Simulation summary

| formula | symmetry | functional | result |
|---|---|---|---|
| Hf₃Sb | Pm-3n, #223 | r2SCAN meta-GGA | volume of the unit cell (Z = 2) 171.1 Å³; volume per atom 21.39 Å³ |
| YLuO₃ | P3m1, #156 | PET-OMAD-S (machine-learned potential) | volume of the unit cell (Z = 1) 66.76 Å³ |
| NaSc₂CuO₄ | C2/m, #12 | DFT (PBE) | volume of the unit cell 206.9 Å³; number of formula units Z 2 |
| B1 FeO | - | r2SCAN meta-GGA | volume of the unit cell (8 atoms) 77.60 Å³ |